Computed values

Task: estimate the r2SCAN result for RhIrPt (P4/nmm, no. 129).
Answer: energy above hull 3 meV/atom, cohesive energy 6.11 eV/atom, states at Fermi level 1.22 per eV per atom, unenhanced Sommerfeld coefficient 8.61 mJ/(mol K²), density 18.85 g/cm³ and formation energy with spin-orbit coupling -0.037 eV/atom